GaAlSe2 (P-6m2); r2SCAN meta-GGA (remark: doubtful: it includes the strain energy of another functional's geometry); formation energy: -0.77 eV per atom
Ce2OSe2 (Ibam); r2SCAN meta-GGA; formation energy: -2.78 eV per atom
tetragonal Sn3ZnPt4Ba2 (P-4m2); r2SCAN meta-GGA; formation energy: -0.81 eV per atom
monoclinic Pt3Rh7 (C2/m); r2SCAN meta-GGA; formation energy: -0.02 eV per atom
TiMn6Ge6 (P6/mmm); r2SCAN meta-GGA; formation energy: -0.22 eV per atom
Tl2InP2S7 (C2/m); r2SCAN+rVV10; formation energy: -0.51 eV per atom
tetragonal PdCu2K3F9 (P4/mmm); r2SCAN+U; formation energy: -2.30 eV per atom
tetragonal Sn2GaMg9 (P4/mmm); r2SCAN meta-GGA; formation energy: -0.12 eV per atom
orthorhombic Cs4As3 (Cmcm); r2SCAN+rVV10; formation energy: -0.60 eV per atom
cubic Cu4Rb3F12 (Im-3m); DFT (PBEsol); formation energy: -1.93 eV per atom
trigonal B3N2P (P3m1); MACE-MPA-0 (machine-learned potential); formation energy: -0.52 eV per atom
zinc-blende MgSe (F-43m); HSE06+D3; formation energy: -1.40 eV per atom [experimental value: MgSe (phase not stated): formation enthalpy -65.2 kcal/mol (298 K)]
monoclinic PtCuS2 (C2/m); r2SCAN+rVV10; formation energy: -0.25 eV per atom
tetragonal AuCu4Sr2As3 (P-4m2); r2SCAN meta-GGA; formation energy: -0.57 eV per atom
tetragonal ordered GaP0.25As0.5Sb0.25 (I-4); DFT (PBEsol); formation energy: -0.26 eV per atom
tetragonal In3HgBa (I4mm); r2SCAN meta-GGA; formation energy: -0.51 eV per atom